DFT-r2SCAN gives IrAu5Zn6 (space group C2/m) an unscreened Drude plasma energy of 6.31 eV, a minimum unscreened plasma energy over polarizations of 5.60 eV, a plasmonic FOM (−Re ε/Im ε) at 633 nm of 1.2, an opaque-surface solar absorptance α_sol of 26 %, a visible light transmittance of a 10 nm film of 32 % and a hyperbolic window width of 0.00 eV.
DFT-r2SCAN predicts that monoclinic ZnGa5Al6 (space group C2/m) has an unscreened Drude plasma energy of 11.03 eV, a minimum unscreened plasma energy over polarizations of 10.80 eV, a lowest plasmon energy of 14.77 eV, a plasmonic FOM (−Re ε/Im ε) at 633 nm of 3.0, an opaque-surface solar absorptance α_sol of 8 % and a visible light transmittance of a 10 nm film of 8 %.
DFT-r2SCAN gives orthorhombic Ca4Pt3Ag (space group Pmm2) an unscreened Drude plasma energy of 3.64 eV, a minimum unscreened plasma energy over polarizations of 2.82 eV, a lowest plasmon energy of 7.08 eV, a plasmonic FOM (−Re ε/Im ε) at 633 nm of 0.08, an opaque-surface solar absorptance α_sol of 49 % and a visible light transmittance of a 10 nm film of 31 %.
DFT-r2SCAN gives tetragonal ScZr2Zn5 (space group I4/mmm) an unscreened Drude plasma energy of 3.25 eV, a minimum unscreened plasma energy over polarizations of 2.51 eV, a lowest plasmon energy of 14.51 eV, an opaque-surface solar absorptance α_sol of 45 %, a visible light transmittance of a 10 nm film of 21 % and a hyperbolic window width of 0.00 eV.
r2SCAN+rVV10 gives tetragonal Y3Se4 (space group I4/mmm) an unscreened Drude plasma energy of 3.57 eV, a minimum unscreened plasma energy over polarizations of 3.04 eV, a lowest plasmon energy of 1.45 eV, an above-plasmon transparency window width of 0.84 eV, an opaque-surface solar absorptance α_sol of 65 % and a visible light transmittance of a 10 nm film of 79 %.
DFT-r2SCAN gives monoclinic ZrNbPt4 (space group C2/m) an unscreened Drude plasma energy of 4.47 eV, a minimum unscreened plasma energy over polarizations of 4.02 eV, a lowest plasmon energy of 12.13 eV, an opaque-surface solar absorptance α_sol of 50 %, a visible light transmittance of a 10 nm film of 21 % and a hyperbolic window width of 0.00 eV.
DFT-r2SCAN gives cubic Y4IrAl12 (space group Im-3m) an unscreened Drude plasma energy of 3.52 eV, a lowest plasmon energy of 15.33 eV, an opaque-surface solar absorptance α_sol of 40 %, a visible light transmittance of a 10 nm film of 18 % and a ⟨ε2^inter⟩ (800–2500 nm) of 43.
DFT-r2SCAN gives BaSrZn2In2 (space group P-3m1) an unscreened Drude plasma energy of 3.24 eV, a minimum unscreened plasma energy over polarizations of 3.13 eV, a lowest plasmon energy of 10.49 eV, a plasmonic FOM (−Re ε/Im ε) at 633 nm of 0.57, an opaque-surface solar absorptance α_sol of 44 % and a visible light transmittance of a 10 nm film of 37 %.
DFT-r2SCAN gives tetragonal Ca2Ni4SnAs3 (space group P-4m2) an unscreened Drude plasma energy of 4.29 eV, a minimum unscreened plasma energy over polarizations of 3.82 eV, a lowest plasmon energy of 15.72 eV, a plasmonic FOM (−Re ε/Im ε) at 633 nm of 0.32, an opaque-surface solar absorptance α_sol of 44 % and a visible light transmittance of a 10 nm film of 46 %.
DFT-r2SCAN gives monoclinic ordered Mg0.5Zn0.5Pd2 (space group C2/m) an unscreened Drude plasma energy of 6.46 eV, a minimum unscreened plasma energy over polarizations of 6.09 eV, a plasmonic FOM (−Re ε/Im ε) at 633 nm of 0.51, an opaque-surface solar absorptance α_sol of 35 %, a visible light transmittance of a 10 nm film of 33 % and a hyperbolic window width of 0.00 eV.
DFT-r2SCAN gives MgRhPt6 (space group P4/mmm) an unscreened Drude plasma energy of 5.60 eV, a minimum unscreened plasma energy over polarizations of 5.52 eV, a plasmonic FOM (−Re ε/Im ε) at 633 nm of 0.73, an opaque-surface solar absorptance α_sol of 26 %, a visible light transmittance of a 10 nm film of 17 % and a hyperbolic window width of 0.00 eV.
DFT-r2SCAN gives VMoRh6 (space group P4/mmm) an unscreened Drude plasma energy of 5.63 eV, a lowest plasmon energy of 9.61 eV, a plasmonic FOM (−Re ε/Im ε) at 633 nm of 0.09, an opaque-surface solar absorptance α_sol of 27 %, a visible light transmittance of a 10 nm film of 5 % and a hyperbolic window width of 0.00 eV.